Calculated properties

Sr3LaFe4Zn4As8 (P4mm) by r²SCAN => unit cell volume (Z = 1) 410.4 Å³
rhombohedral Hf2InC (R-3m) by r²SCAN => unit cell volume (hexagonal axes, 12 atoms) 210.8 Å³, volume per atom 17.57 Å³